Computed values

| Compound | Symmetry | System | Method | Mean electron effective mass [m_e] |
|---|---|---|---|---|
| H4SnNBr3 | R3, rhombohedral | - | r2SCAN+rVV10 | 0.47 |
| LiBa2AlS4 | P21/m | - | r2SCAN+rVV10 | 0.50 |
| CuCoCrO4 | P4_122, tetragonal | - | r2SCAN+U | 4.50 |
| Hf2N2Se | P-3m1, trigonal | - | r2SCAN meta-GGA | 0.43 |
| Ag2HgBr4 | I-4 | - | DFT (PBEsol) | 0.23 |
| RbPaSeS2 | P4/mmm, tetragonal | - | r2SCAN+rVV10 | 4.30 |
| Li2Ga2Se3S | Fmm2, orthorhombic | - | r2SCAN meta-GGA | 0.38 |
| C16H26FeSe2Si2 | P-1, triclinic | - | r2SCAN+rVV10 | 12.00 |
| SrGdCuTe2S | Cmcm, orthorhombic | - | r2SCAN+rVV10 | 0.49 |
| Sr4CeTh3P8 | R-3m, rhombohedral | - | r2SCAN+rVV10 | 20.00 |
| SrY2Te4 | P2/m, monoclinic | - | DFT (PBEsol) | 0.34 |
| KBiSSe | R3m, rhombohedral | - | DFT (PBEsol) | 0.20 |
| 3C-germanium carbide | - | - | TASK | 0.30 |
| Sn(SO4)2 (tin(IV) sulfate) | C2/m, monoclinic | - | r2SCAN+rVV10 | 0.80 |
| SrSnH6 | Fm-3m, cubic | - | MN15-L | 0.55 |
| La2Sn2O7 (lanthanum stannate) | Fd-3m, cubic | -3% uniaxial strain along [001], other dimensions held | r2SCAN meta-GGA | 0.37 |
| Na3Y2USe6 | C2/m, monoclinic | - | r2SCAN+rVV10 | 0.45 |
| InTi2I6 | C2, monoclinic | - | r2SCAN+U+rVV10 | 6.50 |
| pyrochlore-type indium disilicate | - | - | rSCAN | 0.30 |
| Sr2BiH | P4/nmm, tetragonal | - | r2SCAN+rVV10 | 0.51 |
| Ba2MgSeO6 | Fm-3m, cubic | - | r2SCAN meta-GGA | 0.33 |
| NaYMgCl6 | P-31c, trigonal | - | r2SCAN+rVV10 | 2.80 |
| RbNa3Cu2As2 | Pm | - | r2SCAN meta-GGA | 0.25 |
| Rb(H2SO4)(HSO4) | P2_1/c, monoclinic | - | r2SCAN meta-GGA | 0.55 |